First-principles data

Crystal; Symmetry; Functional; Remark; Result; experimental value
C12H10Cl2HgN4O2; P2/c; r2SCAN+rVV10; -; "E_above_hull 258 meV atom⁻¹; cohesive energy per atom 4.85 eV/atom; density 2.47 g/cc; ΔH_f (incl. SOC) -0.198 eV/atom"; -
C4H4O4Br2; C2/c; r2SCAN+rVV10; -; "E_above_hull 132 meV atom⁻¹; cohesive energy per atom 4.55 eV/atom; density 2.70 g/cc"; -
Rb3LaSm2Te6; C2/m; r2SCAN+rVV10; 4f levels left out; "E_above_hull 2 meV atom⁻¹; density 5.22 g/cc"; -
CsHSO4 (caesium hydrogen sulphate); P2_1/c; r2SCAN meta-GGA; -; "E_above_hull 0.0 meV atom⁻¹; cohesive energy per atom 4.15 eV/atom; density 3.32 g/cc"; density 3.352 g/cm³ (289 K)
RbCuZnSe2; Cmme; r2SCAN+rVV10; -; "E_above_hull 49 meV atom⁻¹; cohesive energy per atom 3.22 eV/atom; density 4.92 g/cc"; -
K3PbS3; C2/m; r2SCAN+rVV10; -; "E_above_hull 55 meV atom⁻¹; cohesive energy per atom 3.20 eV/atom; density 3.19 g/cc; ΔH_f (incl. SOC) -1.025 eV/atom"; -
CdSnBrCl3; Cmcm; r2SCAN+rVV10; -; "E_above_hull 90 meV atom⁻¹; cohesive energy per atom 2.85 eV/atom; density 4.13 g/cc; ΔH_f (incl. SOC) -1.136 eV/atom"; -
RbCuTiS3; P2_1/m; r2SCAN meta-GGA; -; "E_above_hull 7 meV atom⁻¹; cohesive energy per atom 4.33 eV/atom; density 3.72 g/cc"; -
Na2Ba4Mo2O11; Amm2; r2SCAN meta-GGA; -; "E_above_hull 0.0 meV atom⁻¹; cohesive energy per atom 5.45 eV/atom; density 5.42 g/cc"; -
Pb(NH3)2F2; C2/m; r2SCAN+rVV10; -; "E_above_hull 32 meV atom⁻¹; cohesive energy per atom 3.53 eV/atom; density 3.88 g/cc; ΔH_f (incl. SOC) -0.908 eV/atom"; -
RbLiSnTe2; C2/m; r2SCAN+rVV10; -; "E_above_hull 27 meV atom⁻¹; cohesive energy per atom 3.04 eV/atom; density 4.54 g/cc; ΔH_f (incl. SOC) -0.848 eV/atom"; -
BaLaNiSe3; Cmcm; r2SCAN+rVV10; -; "E_above_hull 73 meV atom⁻¹; cohesive energy per atom 5.02 eV/atom; density 5.81 g/cc"; -
ordered K0.5Li0.5MnSi2O6; C2/m; r2SCAN+U; -; "E_above_hull 0.0 meV atom⁻¹; density 3.24 g/cc"; density 3.26 g/cm³ (norrishite, printed as specific gravity)
Ca2YTaN4; P2/m; r2SCAN meta-GGA; -; "E_above_hull 60 meV atom⁻¹; cohesive energy per atom 5.96 eV/atom; density 6.31 g/cc; ΔH_f (incl. SOC) -1.538 eV/atom"; -
CaMn2Bi2; P-3m1; r2SCAN+rVV10; -; "E_above_hull 8 meV atom⁻¹; cohesive energy per atom 3.25 eV/atom; density 6.82 g/cc; ΔH_f (incl. SOC) -0.378 eV/atom"; -
Tl2US2Br4; C2/m; r2SCAN+rVV10; -; "E_above_hull 129 meV atom⁻¹; cohesive energy per atom 3.60 eV/atom; density 6.20 g/cc; ΔH_f (incl. SOC) -1.044 eV/atom"; -
K2SnTa6Br18; R-3; r2SCAN+rVV10; -; "E_above_hull 0.0 meV atom⁻¹; cohesive energy per atom 4.20 eV/atom; density 6.13 g/cc; ΔH_f (incl. SOC) -1.158 eV/atom"; -
KHg2FeCl8; P-1; r2SCAN+U+rVV10; -; "E_above_hull 48 meV atom⁻¹; density 4.12 g/cc; ΔH_f (incl. SOC) -1.079 eV/atom"; -
Rb6Si10O23; Amm2; r2SCAN meta-GGA; -; "E_above_hull 7 meV atom⁻¹; cohesive energy per atom 5.81 eV/atom; density 3.09 g/cc"; -
Ba2CuUO6; I4/mmm; r2SCAN meta-GGA; -; "E_above_hull 21 meV atom⁻¹; cohesive energy per atom 5.88 eV/atom; density 7.51 g/cc; ΔH_f (incl. SOC) -2.859 eV/atom"; -
Cs2Bi2Al2O7; P-3m1; r2SCAN meta-GGA; -; "E_above_hull 0.0 meV atom⁻¹; cohesive energy per atom 4.75 eV/atom; density 5.41 g/cc; ΔH_f (incl. SOC) -2.155 eV/atom"; -
Cs4KPu3O12; Immm; r2SCAN meta-GGA; -; "E_above_hull 0.0 meV atom⁻¹; cohesive energy per atom 4.82 eV/atom; density 6.97 g/cc; ΔH_f (incl. SOC) -2.516 eV/atom"; -
Rb2CdU3S8; R3m; r2SCAN+rVV10; -; "E_above_hull 51 meV atom⁻¹; cohesive energy per atom 4.83 eV/atom; density 4.64 g/cc; ΔH_f (incl. SOC) -1.574 eV/atom"; -
RaGdAgS3; C2/m; r2SCAN+rVV10; -; "E_above_hull 16 meV atom⁻¹; cohesive energy per atom 4.89 eV/atom; density 6.35 g/cc"; -
Na2HfSe2S; C2/m; r2SCAN meta-GGA; -; "E_above_hull 4 meV atom⁻¹; cohesive energy per atom 4.35 eV/atom; density 5.07 g/cc; ΔH_f (incl. SOC) -1.591 eV/atom"; -
LaCeMn2Sb2O2; P4mm; r2SCAN meta-GGA; -; "E_above_hull 0.0 meV atom⁻¹; cohesive energy per atom 5.14 eV/atom; density 6.45 g/cc; ΔH_f (incl. SOC) -1.993 eV/atom"; -
RbCuAuBr6; P1; r2SCAN+U+rVV10; -; "E_above_hull 72 meV atom⁻¹; density 4.84 g/cc; ΔH_f (incl. SOC) -0.648 eV/atom"; -
Na2Cu2PoO6; C2/m; r2SCAN meta-GGA; -; "E_above_hull 49 meV atom⁻¹; cohesive energy per atom 3.74 eV/atom; density 5.51 g/cc; ΔH_f (incl. SOC) -1.026 eV/atom"; -
KCaP3O9; Pnma; r2SCAN meta-GGA; -; "E_above_hull 6 meV atom⁻¹; cohesive energy per atom 5.39 eV/atom; density 2.31 g/cc"; -
K3Tl3NiBr8; R-3m; r2SCAN+U+rVV10; -; "E_above_hull 57 meV atom⁻¹; density 4.38 g/cc; ΔH_f (incl. SOC) -1.213 eV/atom"; -
K2SBr6; Fm-3m; r2SCAN+rVV10; -; "E_above_hull 22 meV atom⁻¹; cohesive energy per atom 2.43 eV/atom; density 3.70 g/cc"; -
ordered GeTe0.5Se0.5; Pmc2_1; r2SCAN+rVV10; -; "E_above_hull 66 meV atom⁻¹; cohesive energy per atom 3.42 eV/atom; density 5.76 g/cc; ΔH_f (incl. SOC) -0.085 eV/atom"; -